Computed values

Rb₂LiNbO₄ in Cmc2₁, No. 36 | r²SCAN | total spin moment 0.00 μB/formula unit